* CaSnCuO3 (space group P4mm): DFT-LDA unit cell volume 170.5 Å³, number of atoms in the cell 12, volume per atom 14.21 Å³
* orthorhombic Mg3CdO4 (space group Imm2): optPBE-vdW volume of the conventional unit cell 201.5 Å³, number of formula units Z 2, volume per atom 12.60 Å³
* Hg2ZnS3 (space group Imm2): PET-MAD-S 1.6 (machine-learned potential) conventional cell volume (Z = 2) 284.5 Å³
* orthorhombic NaHg (space group Cmcm): r2SCAN meta-GGA volume of the conventional unit cell 400.8 Å³, number of formula units Z 8
* trigonal TiSi3O8 (space group P3m1): MACE-MPA-0 (machine-learned potential) unit cell volume 227.6 Å³, number of atoms in the cell 12, volume per atom 18.96 Å³
* Sc3InAlN5 (space group Imm2): DFT (PBEsol) cell volume V 219.2 Å³, number of atoms in the cell 20
* orthorhombic EuCdGeS4 (space group Ama2): DFT-LDA unit-cell volume 613.8 Å³, number of atoms in the cell 28
* tetragonal ScLuAl2O6 (space group I-42m): DFT-LDA volume of the unit cell 186.4 Å³, number of formula units Z 2
* GaAlSb2 (space group P21/m): r2SCAN meta-GGA unit-cell volume 236.7 Å³, number of formula units Z 2
* In3BN4 (space group R-3m): DFT (PBEsol) volume of the unit cell (hexagonal axes, Z = 3) 258.7 Å³, volume per atom 10.78 Å³
* rhombohedral KLi3S2 (space group R-3m): MACE-MPA-0 (machine-learned potential) volume of the unit cell (hexagonal axes) 339.4 Å³, number of formula units Z 3
* full-Heusler Co2FeGa: RPBE volume of the conventional unit cell 192.3 Å³, number of formula units Z 4